Simulation summary

* Zn3AsI3 (space group Pm, no. 6): r²SCAN mean bond length between the As site and its 4 nearest neighbours 2.385 Å
* SrO2 (space group I4/mmm): r²SCAN average self-force constant of Sr 115 N/m, average self-force constant of O 171 N/m
* ScTaO4 (space group I-4m2), -2.25% uniaxial strain along [001]: HSE theoretical energy gap 3.65 eV
* Hg2Be2SeTe3 (space group P3m1): HSE theoretical smallest direct gap 0.448 eV
* MgInGa4 (space group Immm): r²SCAN real part of the dielectric function at 633 nm -17, imaginary part of the dielectric function at 633 nm 34
* NaPO3NH3 (space group P63, no. 173), carbon at the oxygen position (C_O): r²SCAN with HSE06 band edges N_unpaired (q = +4) 0.00, N_unpaired (q = +2) 0.00, N_unpaired (q = +1) 1, N_unpaired (q = 0) 0.00, N_unpaired (q = -1) 1, N_unpaired (q = -2) 0.00
* CrMnCoGa (space group F-43m, no. 216): r²SCAN+SOC Cr orbital magnetic moment (spin quantization axis along a) -0.009 μ_B, Mn orbital magnetic moment (spin quantization axis along a) 0.008 μ_B, Co orbital magnetic moment (spin quantization axis along a) 0.036 μ_B
* HoCoNi (space group Imma, no. 74): r²SCAN (remark: 4f moments left out) magnetization M 0.00 μ_B/atom
* SrCu7Zn5 (space group Imm2, no. 44): r²SCAN Cu 3d PDOS per atom integrated over occupied states 9.8, barycentre of the filled part of the Cu 3d band referenced to the Fermi energy -3.06 eV, Zn 3d PDOS per atom integrated over occupied states 10, barycentre of the filled part of the Zn 3d band referenced to the Fermi energy -7.70 eV
* Si-III, +1.5% biaxial strain in the (110) plane, other dimensions held: SCC-DFTB (tight binding) lowest ω_opt(Γ) (< 0 if imaginary) 173.3 1/cm
* C9H9CuIN3 (space group P-1): r²SCAN+rVV10 theoretical E_g^dir 1.47 eV, theoretical band gap with SOC 1.46 eV
* GaAl3N4 (001) surface (space group Pm, no. 6), terminated by GaN over AlN, from the bulk band edges: r²SCAN surface EA 2.18 eV
* Ca5SnCl12 (space group C2/m, no. 12): r²SCAN+rVV10 nearest-neighbour bond length d(Ca–Cl) 2.74 Å, nearest-neighbour bond length d(Sn–Cl) 2.84 Å
* W2TiMoS8 (space group Pmm2, no. 25): r²SCAN+rVV10 (remark: without LO-TO splitting) highest optical phonon frequency at Γ 446 1/cm
* Pd2NiGa (space group Fmmm, no. 69): r²SCAN average atomic basin volume of palladium from Bader analysis 15.7 Å3, average atomic basin volume of nickel from Bader analysis 11.3 Å3, average atomic basin volume of gallium from Bader analysis 11.3 Å3
* γ-Fe2SiO4: Meep, on r²SCAN+U with the gap of HSE06 ER of the wire-grid polarizer (WGP) at 248 nm 2.7 dB, wire-grid polarizer transmittance at 248 nm 89 %
* BeZnHg3Te5 (space group Pm, no. 6), -2% biaxial strain in the (001) plane: HSE theoretical smallest direct gap 0.760 eV, ΔE vs. the undeformed cell 6.193 meV per atom, average in-plane stress (σ_xx + σ_yy)/2 (tensile > 0) -1.710 GPa
* Na4AgTeO6 (space group C2/c): HSE largest sphere-integrated Ag moment magnitude 0.45 μ_B, largest sphere-integrated O moment magnitude 0.14 μ_B
* KLiCeS3 (space group P21/m, no. 11): r²SCAN+rVV10 nearest-neighbour bond length d(Li–S) 2.40 Å, nearest-neighbour bond length d(Ce–S) 2.63 Å, nearest-neighbour bond length d(K–S) 3.28 Å
* Hf2Mn3Ir (space group R-3m, no. 166): r²SCAN bulk modulus B 139 GPa
* Pd2SnS3 (space group P-3m1, no. 164): r²SCAN bulk resistivity times mean free path along the axis where the product is largest 28.3 ×10⁻¹⁶ Ω m², charge-current spin polarization P_j -15 %
* InPTe4 (space group P-42c, no. 112): r²SCAN+rVV10 basal-plane hole effective mass 1.6 mₑ, hole effective mass along the c axis 0.92 mₑ
* ScAgInSn (space group Pmmm, no. 47): r²SCAN shear modulus of elasticity 37.2 GPa, modulus of elasticity in tension 96.1 GPa, Poisson coefficient 0.29, density 7.57 g cm⁻³, hydrostatic bulk modulus 76.9 GPa, universal elastic anisotropy index 0.17
* Cu2CrS4 (space group I-42m): GW (G0W0 from r²SCAN) theoretical energy gap 0.95 eV
* Ba12InSi5 (space group Immm, no. 71): r²SCAN interstitial electron count per f.u. 0.88
* Mg2Co3Sn (space group R-3m, no. 166): r²SCAN unscreened Drude ħω_p 4.26 eV, lowest-energy plasmon 15.35 eV, localized surface plasmon resonance quality factor −ε_1/ε_2 at 633 nm 0.17, α_s (opaque sample) 40 %, visible light transmittance of a 10 nm film 25 %, bandwidth of hyperbolic dispersion 0.00 eV
* Mg4IrPtGe2 (space group P-6m2, no. 187): r²SCAN D(E_F) 0.16 per eV per atom
* amorphous Ga2O3, Ta on Ga's site, mean over sites: HSE (remark: this method failed its lab check; a learned potential made the glass) defect U_eff, charge state +1 -0.18 eV
* Ra4TeSe3 (space group Pmmm, no. 47): r²SCAN+rVV10 V_zz(Te) -2.07 ×10²¹ V/m², Te quadrupolar asymmetry parameter η_Q 0.86
* Mg6CuAg5 (space group Cmmm, no. 65): r²SCAN formation energy -0.18 eV per atom
* HgCdTe2 (space group P3m1, no. 156): r²SCAN+rVV10 V_zz(Cd) 0.55 ×10²¹ V/m², Cd quadrupolar asymmetry parameter η_Q 0.00
* CoNiW2As4 (space group P-3m1): PBEsol+DMFT maximum dynamically screened moment of a d shell in the paramagnetic state 0.119 μ_B, largest unscreened (instantaneous) d-shell local moment 1.334 μ_B, mass enhancement m*/m 1.164